DFT results

Within rVV10, chalcopyrite zinc tin diarsenide is found to have a unit cell volume of 427.7 Å³, a number of atoms in the cell of 16 and a volume per atom of 26.73 Å³.

CdZnTe2 in P3m1 was studied in WC, where its conventional cell volume equals 124.6 Å³ and its number of atoms in the cell equals 4.

BaFe2O4 in P21/c was studied in r2SCAN+U, where its volume of the unit cell (Z = 8) equals 883.1 Å³.

Within DFT-PBEsol, Sc5Ga3 in P63/mcm is found to have a volume of the conventional unit cell of 325.8 Å³, a number of formula units Z of 2 and a volume per atom of 20.36 Å³.

Within EAM (force field), MoFe2 in P63/mmc is found to have a unit cell volume of 157.7 Å³, a number of atoms in the cell of 12 and a volume per atom of 13.14 Å³.

α-gallium(III) phosphate was studied in DFT-r2SCAN, where its unit cell volume (Z = 3) equals 230.8 Å³.

Within rVV10, Bi8Se3S in P3m1 is found to have a unit cell volume of 385.7 Å³ and a number of formula units Z of 1.

NbZr2N3 in P-3m1 was studied in PET-OMat-S (machine-learned potential), where its unit cell volume equals 70.47 Å³, its number of formula units Z equals 1 and its volume per atom equals 11.74 Å³.

Nb4KO6 in P4/mmm was studied in DFT-r2SCAN, where its unit cell volume (Z = 1) equals 141.9 Å³.

Within DFT-r2SCAN, Ga2Mo2C in P63/mmc is found to have a cell volume of 144.5 Å³ and a number of formula units Z of 2.

Within DFT-r2SCAN, InAl2N3 in P-3m1 is found to have a unit-cell volume (Z = 1) of 58.14 Å³.

Within r2SCAN+U+rVV10, Ti5Tl2O11 in C2/m is found to have a unit cell volume (Z = 4) of 914.4 Å³.

Within PET-OMat-S (machine-learned potential), PdNiV4 in P2/m is found to have a unit cell volume of 78.95 Å³ and a number of formula units Z of 1.

Within DFT-r2SCAN, Au3AgPd4 in I4/mmm is found to have a unit cell volume (Z = 2) of 257.9 Å³ and a volume per atom of 16.12 Å³.

Within DFT-r2SCAN, La2Pd4Pt2Al in C2/m is found to have a unit cell volume (Z = 2) of 342.9 Å³.

LaRbSSe in R3m was studied in PET-OMat-S (machine-learned potential), where its volume of the unit cell (hexagonal axes) equals 394.6 Å³ and its number of atoms in the cell equals 12.